DFT results

Task: estimate the r2SCAN+rVV10 result for a-Ga₂₄Sb₁₈Se₅₈ (at.%) (remark: a learned potential made the glass; its conductivities tend to be high).
Answer: Cahill–Pohl κ_min at room temperature 0.33 W m⁻¹ K⁻¹, high-temperature limit of the Cahill-Pohl minimum thermal conductivity 0.33 W m⁻¹ K⁻¹, longitudinal sound speed c_L 2.66 km/s and transverse elastic wave velocity 1.45 km/s